* SbSeCl in P21/m: rVV10 unit cell volume (6 atoms) 173.7 Å³
* rhombohedral KLi2As in #166: GGA-PBEsol unit cell volume (hexagonal axes) 278.6 Å³, number of formula units Z 3, volume per atom 23.22 Å³
* InGeCrF6 in P3: r²SCAN+rVV10 (remark: doubtful) volume of the unit cell (Z = 1) 142.9 Å³, volume per atom 15.88 Å³
* cubic MgNiCr4O8 in #216: rigid-ion Morse (force field) volume of the conventional unit cell 589.4 Å³, number of formula units Z 4